First-principles data

r2SCAN run on half-Heusler PbPtHf finished: total magnetic moment per formula unit = 0.00 μB
r2SCAN+rVV10 run on Lu3O4 (space group C2/m) finished: total magnetic moment per formula unit = 0.00 μB